{"formula": "Y₃Zr", "sg": "Pmm2, #25", "xc": "GGA-PBEsol", "unit cell volume [Å³]": 113.9, "number of formula units Z": 1}
{"formula": "Zr₂TiPd₄Sb₄", "sg": "I4̄2m, #121", "xc": "GGA-PBEsol", "unit cell volume [Å³]": 480.3, "number of formula units Z": 2}
{"formula": "HfWN", "sg": "P4/nmm, #129", "xc": "r²SCAN", "unit cell volume (6 atoms) [Å³]": 79.34}
{"formula": "MgHgTe₂", "sg": "Pmn2₁, #31", "xc": "HISS", "unit cell volume [Å³]": 252.7, "number of formula units Z": 2, "volume per atom [Å³]": 31.59}
{"formula": "TaPd6Cu2", "sg": "P-31m", "xc": "r²SCAN", "unit cell volume (9 atoms) [Å³]": 130.7}
{"formula": "Al₃BN₃P", "sg": "P3m1, #156", "xc": "HSE", "unit cell volume [Å³]": 87.00, "number of formula units Z": 1, "volume per atom [Å³]": 10.88}
{"formula": "Sn₂PbSi₅", "sg": "Cm, #8", "xc": "HSE", "unit-cell volume (Z = 2) [Å³]": 408.8}
{"formula": "ScIn", "sg": "P4/mmm, #123", "xc": "optPBE-vdW", "cell volume (Z = 1) [Å³]": 45.34}
{"formula": "CdTc2Te3", "sg": "I-4m2", "xc": "r2SCAN+rVV10", "unit cell volume [Å³]": 341.3, "number of formula units Z": 2}
{"formula": "BaIn₂O₄", "sg": "P2₁/c, #14", "xc": "revPBE+D3", "volume of the conventional unit cell (56 atoms) [Å³]": 843.4}
{"formula": "Zn₂TiSe₄", "sg": "I4̄2m, #121", "xc": "GGA-PBEsol", "volume of the unit cell [Å³]": 337.4, "number of formula units Z": 2}
{"formula": "InGaAl₂N₄", "sg": "Cm, #8", "xc": "PET-MAD-S 1.6 (machine-learned potential)", "volume of the unit cell [Å³]": 379.3, "number of atoms in the cell": 32}
{"formula": "c-Zr3N4", "sg": "I-43d", "xc": "r²SCAN", "volume of the conventional unit cell (28 atoms) [Å³]": 311.1}
{"formula": "K2Ag3FeO4", "sg": "Ibam", "xc": "PBE+U", "cell volume V [Å³]": 755.2, "number of formula units Z": 4}
{"formula": "NiPdTeO₆", "sg": "P4₂nm, #102", "xc": "r2SCAN+U", "cell volume [Å³]": 193.1, "number of formula units Z": 2}
{"formula": "Ti₂As₃S", "sg": "P4mm, #99", "xc": "rev-vdW-DF2", "unit-cell volume (Z = 1) [Å³]": 102.2}
{"formula": "InAlSe₂S", "sg": "Cc, #9", "xc": "r²SCAN", "volume of the conventional unit cell [Å³]": 532.6, "number of atoms in the cell": 20}
{"formula": "AlBP₂", "sg": "Pmn2₁, #31", "xc": "GGA-PBEsol", "volume of the conventional unit cell [Å³]": 124.2, "number of formula units Z": 2, "volume per atom [Å³]": 15.53}
{"formula": "Sr₂HfZrF₁₂", "sg": "C222, #21", "xc": "r²SCAN", "unit cell volume (32 atoms) [Å³]": 436.6}
{"formula": "Fe₂CoPt₂Ni₃", "sg": "Pmm2, #25", "xc": "PET-OMat-S (machine-learned potential)", "unit-cell volume [Å³]": 99.08, "number of formula units Z": 1}
{"formula": "NaCl", "xc": "PET-OMat-S (machine-learned potential)", "unit cell volume [Å³]": 184.7, "number of formula units Z": 4, "volume per atom [Å³]": 23.09}
{"formula": "Mg2TiSnO6", "sg": "R3", "xc": "r2SCAN+D3(BJ)", "cell volume (hexagonal axes) [Å³]": 319.6, "number of formula units Z": 3}
{"formula": "FeNiSi₂O₆", "sg": "R3̄, #148", "xc": "MACE-MPA-0 (machine-learned potential)", "volume of the unit cell (hexagonal axes, 30 atoms) [Å³]": 333.0}
{"formula": "C49 TiSi₂", "xc": "GGA-PBEsol", "unit cell volume (12 atoms) [Å³]": 167.0}
{"formula": "Nd₄PmTm₃Se₈", "sg": "R3̄m, #166", "xc": "r2SCAN+rVV10", "unit cell volume (hexagonal axes, 48 atoms) [Å³]": 1183}
{"formula": "LiSc₂NbO₆", "sg": "R3, #146", "xc": "HSE", "volume of the conventional unit cell (hexagonal axes, Z = 3) [Å³]": 346.8}
{"formula": "CaMgIn", "sg": "P4/nmm, #129", "xc": "PET-OMat-S (machine-learned potential)", "volume of the unit cell [Å³]": 169.5, "number of formula units Z": 2, "volume per atom [Å³]": 28.26}
{"formula": "CrCo5", "sg": "Cmmm", "xc": "MACE-MPA-0 (machine-learned potential)", "cell volume (Z = 2) [Å³]": 130.1}
{"formula": "CO2", "sg": "C2/c", "xc": "PET-OMAD-S+D3(BJ) (machine-learned potential)", "unit-cell volume (12 atoms) [Å³]": 193.5}
{"formula": "ZrPtS2Se2", "sg": "P2/m", "xc": "PBE+D3(BJ)", "unit cell volume [Å³]": 127.7, "number of atoms in the cell": 6}
{"formula": "Hg₂Zn₃S₄Se", "sg": "R3m, #160", "xc": "LDA", "unit-cell volume (hexagonal axes) [Å³]": 646.4, "number of atoms in the cell": 30}
{"formula": "Tl₂SrMoO₅", "sg": "I4mm, #107", "xc": "r²SCAN", "volume of the conventional unit cell [Å³]": 321.7, "number of atoms in the cell": 18}